[r2SCAN shifted to the HSE06 gap] ZrAg2SeS2 (C2/m): refractive index at 589 nm (at 8° from a) = 3.09, refractive index at 589 nm (along b) = 3.55, refractive index at 589 nm (nearly perpendicular to the ab plane) = 3.69
[r2SCAN+rVV10 shifted to the HSE06 gap] C6H15NO2 (P-1): refractive index at 589 nm (at 36° from c) = 1.50, refractive index at 589 nm (at 55° from b) = 1.54, refractive index at 589 nm (at 28° from a) = 1.58
[r2SCAN shifted to the HSE06 gap] MoNpNa2O6 (P21/c): refractive index at 589 nm (at 7° from c) = 2.90, refractive index at 589 nm (along b) = 3.39, refractive index at 589 nm (nearly perpendicular to the bc plane) = 4.10
[r2SCAN+rVV10 shifted to the HSE06 gap] HgBaSiS4 (Ama2): refractive index at 589 nm (along a) = 2.28, refractive index at 589 nm (along b) = 2.36, refractive index at 589 nm (along c) = 2.48